CaPdZn2 (Cmcm) | r2SCAN | elastic stiffness constant C44: 19.1 GPa | elastic stiffness constant C55: 28.3 GPa | elastic stiffness constant C66: 19.2 GPa